Simulation summary

MACE-MPA-0 (machine-learned potential) gives KCeTiO4 (P4/nmm, no. 129) a cell volume V (Z = 2) of 203.1 Å³.

DFT-r2SCAN predicts that PtAuAl4 (P4/mmm, no. 123) has a volume of the unit cell of 106.0 Å³ and a number of formula units Z of 1.

SCAN gives CaGe2O5 (Pbam) a cell volume of 348.5 Å³ and a number of formula units Z of 4.

DFT-r2SCAN predicts that CoPd2Pt2 (I4/mmm, no. 139) has a cell volume of 143.7 Å³ and a number of formula units Z of 2.

r²SCAN+rVV10 gives La3PtTe2 (I4/mmm, no. 139) a cell volume V (12 atoms) of 385.3 Å³.

DFT-PBEsol predicts that TiMo3 (Fm-3m, no. 225) has a conventional cell volume of 243.4 Å³ and a number of atoms in the cell of 16.

PET-OMat-S (machine-learned potential) gives Mn2ZnAl (P4/mmm, no. 123) a volume of the conventional unit cell (4 atoms) of 53.41 Å³.

MACE-MPA-0 (machine-learned potential) predicts that AlGaNb2O8 (P-1, no. 2) has a unit-cell volume of 259.0 Å³ and a number of atoms in the cell of 24.